First-principles data

## AlMnSb2O8 [Cmmm]
PET-OMat-S (machine-learned potential) results
unit-cell volume: 268.6 Å³
number of atoms in the cell: 24

## iron phosphide Fe3P [#82]
r²SCAN+D3 results
unit-cell volume (Z = 8): 357.8 Å³
volume per atom: 11.18 Å³

## cesium rubidium oxide CsRbO [#62]
r²SCAN+rVV10 results
volume of the unit cell (12 atoms): 362.9 Å³
volume per atom: 30.24 Å³

## AuSbS2 [#156]
DFT-PBEsol results
volume of the conventional unit cell (4 atoms): 100.9 Å³
volume per atom: 25.22 Å³

## ScZnGa intermetallic [#189]
BEEF-vdW results
volume of the conventional unit cell (9 atoms): 160.8 Å³

## In3P2As [#119]
GFN1-xTB (tight binding) results
conventional cell volume (12 atoms): 324.5 Å³
volume per atom: 27.05 Å³

## lithium nickel tin oxide Li4NiSn4O12 [#4]
DFT-r2SCAN results
volume of the conventional unit cell (42 atoms): 457.4 Å³

## MgGaAl [Pnma]
DFT-r2SCAN results
conventional cell volume (12 atoms): 219.4 Å³

## CrOCl [#59]
r²SCAN+U+rVV10 results
volume of the unit cell: 94.86 Å³
number of atoms in the cell: 6

## rhodium iridium sulfide RhIr2S5 [#2]
r²SCAN+rVV10 results
unit-cell volume: 251.2 Å³
number of formula units Z: 2

## aluminum hafnium oxide Al2HfO5 [#15]
DFT-PBEsol results
unit cell volume (32 atoms): 325.4 Å³

## magnesium hafnium nitride MgHfN2 [#141]
PET-OMAD-S (machine-learned potential) results
volume of the conventional unit cell (16 atoms): 176.1 Å³
volume per atom: 11.01 Å³

## LaThPt4Si4 [Cmmm]
MS0 results
remark: doubtful: it relaxed to a cell whose proportions differ from the given one's by over 8%
unit cell volume (Z = 2): 354.2 Å³
volume per atom: 17.71 Å³

## cadmium mercury fluoride Cd2HgF6 [#71]
SevenNet-0+D3(BJ) (machine-learned potential) results
unit cell volume: 248.7 Å³
number of formula units Z: 2
volume per atom: 13.82 Å³

## MgCd2Zn2HgO6 [#8]
SevenNet-l3i5 (machine-learned potential) results
conventional cell volume: 354.3 Å³
number of atoms in the cell: 24
volume per atom: 14.76 Å³

## yttrium titanium rhodium hydride YTiRh2H12 [#166]
DFT-r2SCAN results
unit-cell volume (hexagonal axes): 354.7 Å³
number of formula units Z: 3
volume per atom: 7.390 Å³

## FeCuSb2O6 [#146]
DFT-PBEsol results
conventional cell volume (hexagonal axes, Z = 3): 395.0 Å³

## Ca3MgPNI2 [#6]
r²SCAN+rVV10 results
volume of the unit cell: 197.7 Å³
number of atoms in the cell: 8

## BaCa2Cu2Al2 intermetallic [#166]
DFT-r2SCAN results
unit cell volume (hexagonal axes, Z = 3): 581.8 Å³
volume per atom: 27.70 Å³

## vanadium platinum silicide VPtSi [#216]
DFT-PBEsol results
volume of the unit cell (12 atoms): 191.0 Å³
volume per atom: 15.92 Å³

## calcium tin arsenide CaSnAs [#62]
DFT-r2SCAN results
volume of the conventional unit cell (Z = 4): 314.5 Å³
volume per atom: 26.21 Å³

## barium cadmium oxide Ba2CdO3 [#139]
vdW-DF-C09 results
cell volume V: 220.7 Å³
number of atoms in the cell: 12
volume per atom: 18.39 Å³

## K2LiVO4 [Pbca]
DFT-r2SCAN results
unit cell volume: 1140 Å³
number of formula units Z: 8
volume per atom: 17.82 Å³

## CaHg2 intermetallic [#12]
DFT-r2SCAN results
remark: doubtful
cell volume: 302.1 Å³
number of formula units Z: 4